First-principles data

formula; symmetry; functional; remark; result
D03 Fe3Ga; Fm-3m; DFT (PBEsol); doubtful; unit-cell volume (Z = 4) 181.9 Å³
KTlSe3; P21/c; r2SCAN meta-GGA; -; "unit-cell volume 657.2 Å³; number of atoms in the cell 20"
CoFeNi2; P4mm; PET-OMat-S (machine-learned potential); -; "unit-cell volume 44.07 Å³; number of formula units Z 1"
Sc2Te3; C2/c; PET-OMAD-S (machine-learned potential); -; unit-cell volume (Z = 4) 571.6 Å³
rock-salt LaSe; Fm-3m; DFT (PBEsol); -; "unit-cell volume 222.2 Å³; number of formula units Z 4; volume per atom 27.78 Å³"
ScMg2Si2; P-3m1; r2SCAN meta-GGA; -; "unit-cell volume 103.6 Å³; number of atoms in the cell 5; volume per atom 20.72 Å³"
Al2AsIn4N3P2; R3; PET-OMat-S (machine-learned potential); -; "unit-cell volume (hexagonal axes) 685.4 Å³; number of atoms in the cell 36"
Pb2S3Zn; I4/mmm; DFT (PBE); -; "unit-cell volume 298.5 Å³; number of atoms in the cell 12"